With DFT-r2SCAN, we obtain for Ta [Pm$\bar{3}$n, #223] an electrons per atom (filled shells, Ta 5d) of 4.0 and a band centre from the Fermi level (filled shells, Ta 5d) of -1.82 eV.

Calculations on HgBeSe$_2$ [P$\bar{4}$m2, #115] with DFT-r2SCAN yield an electrons per atom (filled shells, Hg 5d) of 10, a band centre from the valence band top (filled shells, Hg 5d) of -6.81 eV, an electrons per atom (filled shells, Se 4p) of 4.7 and a band centre from the valence band top (filled shells, Se 4p) of -2.90 eV.

Calculations on Hf2V4Al3C3 [C2/c] with DFT-r2SCAN yield an electrons per atom (filled shells, Hf 5d) of 3.0, a band centre from the Fermi level (filled shells, Hf 5d) of -2.92 eV, an electrons per atom (filled shells, V 3d) of 3.9, a band centre from the Fermi level (filled shells, V 3d) of -2.52 eV, an electrons per atom (filled shells, Al 3p) of 2.5 and a band centre from the Fermi level (filled shells, Al 3p) of -3.45 eV.

Calculations on Ti$_2$Ir$_6$B [P4/mmm, #123] with DFT-r2SCAN yield an electrons per atom (filled shells, Ti 3d) of 2.8, a band centre from the Fermi level (filled shells, Ti 3d) of -3.01 eV, an electrons per atom (filled shells, Ir 5d) of 7.9, a band centre from the Fermi level (filled shells, Ir 5d) of -3.77 eV, an electrons per atom (filled shells, B 2p) of 2.6 and a band centre from the Fermi level (filled shells, B 2p) of -6.55 eV.

Calculations on Pd$_2$ZrGe [Cmcm, #63] with DFT-r2SCAN yield an electrons per atom (filled shells, Pd 4d) of 9.2, a band centre from the Fermi level (filled shells, Pd 4d) of -3.75 eV, an electrons per atom (filled shells, Zr 4d) of 2.9, a band centre from the Fermi level (filled shells, Zr 4d) of -2.53 eV, an electrons per atom (filled shells, Ge 4s) of 1.4 and a band centre from the Fermi level (filled shells, Ge 4s) of -9.50 eV.

Calculations on SrNiIn [Pnma] with DFT-r2SCAN yield an electrons per atom (filled shells, Ni 3d) of 9.1, a band centre from the Fermi level (filled shells, Ni 3d) of -1.25 eV, an electrons per atom (filled shells, In 5s) of 1.5, a band centre from the Fermi level (filled shells, In 5s) of -5.49 eV, an electrons per atom (filled shells, In 5p) of 2.6 and a band centre from the Fermi level (filled shells, In 5p) of -2.07 eV.

With r2SCAN+rVV10, we obtain for C10H13Cl3S2Se [P-1] an electrons per atom (filled shells, C 2p) of 3.1, an electrons per atom (filled shells, H 1s) of 0.6, a band centre from the valence band top (filled shells, H 1s) of -6.11 eV, an electrons per atom (filled shells, Se 4p) of 3.7, an electrons per atom (filled shells, S 3p) of 3.8 and an electrons per atom (filled shells, Cl 3p) of 5.4.

Calculations on Tl$_4$H$_4$Te$_2$O$_{10}$·10H$_2$O [P$\bar{1}$, #2] with r2SCAN+rVV10 yield an electrons per atom (filled shells, Tl 6s) of 1.9, a band centre from the valence band top (filled shells, Tl 6s) of -2.29 eV, an electrons per atom (filled shells, Tl 6p) of 0.5, a band centre from the valence band top (filled shells, Tl 6p) of -2.60 eV, an electrons per atom (filled shells, H 1s) of 0.4 and a band centre from the valence band top (filled shells, H 1s) of -6.60 eV.